1. SrBiO4B in P21/c: hybrid DFT (HSE06) calculated minimum direct energy gap 4.74 eV, calculated band gap with SOC 4.25 eV, calculated spin-orbit-corrected direct band-gap energy 4.31 eV